First-principles data

| crystal | method | remark | result |
|---|---|---|---|
| CdSnP₂(100) deposited on BeTe(100), fit 2 | r2SCAN+rVV10 with dielectric-dependent hybrid r2SCAN band edges | not checked against measurements | valence-band edge of CdSnP₂ above that of BeTe -0.37 eV; conduction-band edge of CdSnP₂ above that of BeTe -1.81 eV |
| Cmcm Ta3N5(110) on P63mc AlN(11-20) | r2SCAN+rVV10 with HSE06 band edges | - | valence-band edge of Ta₃N₅ above that of AlN 0.472 eV; conduction-band edge of Ta₃N₅ above that of AlN -2.94 eV |
| KCl(110) deposited on Lu₂SiO₅(10-1) | r2SCAN+rVV10 with HSE06 band edges | - | valence-band edge of KCl above that of Lu₂SiO₅ -0.417 eV; conduction-band edge of KCl above that of Lu₂SiO₅ -0.339 eV |
| MgO(100) deposited on Ag₃PO₄(100) | r2SCAN+rVV10 with HSE06 band edges | - | valence-band edge of MgO above that of Ag₃PO₄ 0.11 eV; conduction-band edge of MgO above that of Ag₃PO₄ 5.03 eV |
| SrMg₂N₂(10-11) deposited on tetragonal GeO₂(100) | r2SCAN+rVV10 with HSE06 band edges | - | valence-band edge of SrMg₂N₂ above that of GeO₂ 2.99 eV; conduction-band edge of SrMg₂N₂ above that of GeO₂ 2.19 eV |
| CdSiAs₂(101) deposited on CuInSe₂(101) | r2SCAN+rVV10 with dielectric-dependent hybrid r2SCAN band edges | this method missed its lab check | valence-band edge of CdSiAs₂ above that of CuInSe₂ 0.35 eV; conduction-band edge of CdSiAs₂ above that of CuInSe₂ 1.12 eV |
| P4/nmm LaOF(100) on Ia-3 La2O3(110) | r2SCAN+rVV10 with HSE06 band edges | - | valence-band edge of LaOF above that of La₂O₃ -0.283 eV; conduction-band edge of LaOF above that of La₂O₃ 1.20 eV |
| HfSe₃(001) deposited on LaOS(201) | r2SCAN+rVV10 with HSE06 band edges | - | valence-band edge of HfSe₃ above that of LaOS -0.64 eV; conduction-band edge of HfSe₃ above that of LaOS -2.33 eV |
| CuPN₂(101) deposited on tetragonal GeO₂(100) | r2SCAN+rVV10 with HSE06 band edges | - | valence-band edge of CuPN₂ above that of GeO₂ 1.94 eV; conduction-band edge of CuPN₂ above that of GeO₂ 1.48 eV |
| Fm-3m Rb2O(111) on Fm-3m RbF(100) | r2SCAN+rVV10 with HSE06 band edges | - | valence-band edge of Rb₂O above that of RbF 4.77 eV; conduction-band edge of Rb₂O above that of RbF -0.230 eV |
| Pna21 LiB3O5(100) on R-3c TeO3(01-12) | r2SCAN+rVV10 with HSE06 band edges | - | valence-band edge of LiB₃O₅ above that of TeO₃ 0.121 eV; conduction-band edge of LiB₃O₅ above that of TeO₃ 5.39 eV |
| Fm-3m MgO(100) on I-42m Cu2HgSiTe4(001) | r2SCAN+rVV10 with HSE06 band edges | - | valence-band edge of MgO above that of Cu₂HgSiTe₄ -2.78 eV; conduction-band edge of MgO above that of Cu₂HgSiTe₄ 3.22 eV |
| PtS(101) deposited on Si₂CN₄(100) | r2SCAN+rVV10 with HSE06 band edges | - | valence-band edge of PtS above that of Si₂CN₄ 1.24 eV; conduction-band edge of PtS above that of Si₂CN₄ -2.96 eV |
| Fd-3m Ge(110) on P-4m2 AlInP2(100) [zincblende (110)] | r2SCAN+rVV10 with dielectric-dependent hybrid r2SCAN band edges | not checked against measurements | valence-band edge of Ge above that of AlInP₂ 1.40 eV; conduction-band edge of Ge above that of AlInP₂ -0.36 eV |
| rhombohedral Al₂O₃(01-12) deposited on trigonal GeO₂(10-11) | r2SCAN+rVV10 with HSE06 band edges | - | valence-band edge of Al₂O₃ above that of GeO₂ 0.60 eV; conduction-band edge of Al₂O₃ above that of GeO₂ 3.37 eV |
| AgScSe₂(0001) deposited on CuAlSe₂(101) | r2SCAN+rVV10 with HSE06 band edges | - | valence-band edge of AgScSe₂ above that of CuAlSe₂ 0.977 eV; conduction-band edge of AgScSe₂ above that of CuAlSe₂ 0.0178 eV |
| Fm-3m PbS(111) on I222 Ag2BaSnS4(100) | r2SCAN+rVV10 with HSE06 band edges | - | valence-band edge of PbS above that of Ag₂BaSnS₄ 0.885 eV; conduction-band edge of PbS above that of Ag₂BaSnS₄ 0.00743 eV |
| BaZnF₄(110) deposited on SiGe(110) | r2SCAN+rVV10 with HSE06 band edges | - | valence-band edge of BaZnF₄ above that of SiGe -5.32 eV; conduction-band edge of BaZnF₄ above that of SiGe 0.84 eV |
| rhombohedral GeTe(11-20) deposited on CaF₂(111) | r2SCAN+rVV10 with HSE06 band edges | - | valence-band edge of GeTe above that of CaF₂ 5.53 eV; conduction-band edge of GeTe above that of CaF₂ -3.26 eV |
| P-3m1 Cs2PtC2(11-20) on Fm-3m NaF(100) | r2SCAN+rVV10 with HSE06 band edges | - | valence-band edge of Cs₂PtC₂ above that of NaF 5.48 eV; conduction-band edge of Cs₂PtC₂ above that of NaF -1.84 eV |
| Pb₂O₃(10-1) deposited on CaS(100) | r2SCAN+rVV10 with HSE06 band edges | - | valence-band edge of Pb₂O₃ above that of CaS -0.813 eV; conduction-band edge of Pb₂O₃ above that of CaS -2.22 eV |
| TeO₂(101) deposited on cubic GeTe(100) | r2SCAN+rVV10 with HSE06 band edges | - | valence-band edge of TeO₂ above that of GeTe -3.11 eV; conduction-band edge of TeO₂ above that of GeTe 0.73 eV |
| CdSnP₂(110) deposited on InGaP₂(112) [zincblende (110)], fit 3 | HSE06 | not checked against measurements | valence-band edge of CdSnP₂ above that of InGaP₂ 0.06 eV; conduction-band edge of CdSnP₂ above that of InGaP₂ -0.53 eV |
| Ag₂SiS₃(10-1) deposited on Al₄C₃(0001) | r2SCAN+rVV10 with HSE06 band edges | - | valence-band edge of Ag₂SiS₃ above that of Al₄C₃ -1.67 eV; conduction-band edge of Ag₂SiS₃ above that of Al₄C₃ -1.31 eV |